Calculated properties

[r2SCAN] Pd5NiSe in P4/mmm: energy above hull (E_hull) = 39 meV atom⁻¹, cohesive energy (E_coh) = 4.05 eV/atom, density of states at the Fermi level = 0.42 per eV per atom, unenhanced Sommerfeld coefficient γ = 6.93 mJ/(mol K²), ρ = 10.21 g/cm³
[PET-OMAD-S (machine-learned potential)] rock-salt TiN in Fm-3m: average linear CTE at 300 K = 5.603 10⁻⁶/K, macroscopic Grüneisen parameter at 300 K = 1.455, CP(T = 300 K) = 36.78 J/(mol K), entropy at 298.15 K = 30.30 J/(mol K) [experimental value: linear thermal expansion coefficient 9.3 10⁻⁶/K (cubic), heat capacity 37.1 J/(mol K) (298.15 K), standard entropy 7.24 cal/(mol K) (NaCl type, 298 K)]
[r2SCAN] Er3Al5O12 garnet: CV,m at 50 K = 34 J/(mol K), CV,m at 100 K = 108 J/(mol K), CV,m at 200 K = 256 J/(mol K), CV,m at 298 K = 346 J/(mol K), CV,m at 600 K = 450 J/(mol K), CV,m at 1000 K = 480 J/(mol K)
[PBEsol+DMFT] Rh5Cr3 in Amm2: γel = 58.592 mJ/(mol K²)